Computed values

compound & symmetry & method & result \\
\hline
MoPt2-type Pt$_{2}$V & Immm, orthorhombic & DFT-PBEsol & unit cell volume (Z = 2) 85.04 Å³ \\
SiH$_{4}$ & I$\bar{4}$3m, cubic & DFT-PBE & unit cell volume (10 atoms) 189.9 Å³ \\